Simulation summary

| formula | space group | theory | total magnetic moment per atom [Bohr magnetons per atom] |
|---|---|---|---|
| Pt2 Sn1 Sr2 | C2/c | DFT-r2SCAN | 0.00 |
| Rb2P3 | Fddd | DFT-r2SCAN | 0.00 |
| monoclinic AlNbO4 | - | r²SCANh | 0.00 |
| Au1 La1 Pt1 Sn1 | F-43m | DFT-PBE | 0.00 |